Calculated properties

Task: estimate the r²SCAN+rVV10 result for cubic VCu₃ [Pm3̄m, no. 221].
Answer: volume of the conventional unit cell (Z = 1) 50.12 Å³ and volume per atom 12.53 Å³

Task: estimate the SevenNet-0 (machine-learned potential) result for SrAg4SbBi [R3m].
Answer: unit-cell volume (hexagonal axes) 520.1 Å³, number of formula units Z 3 and volume per atom 24.77 Å³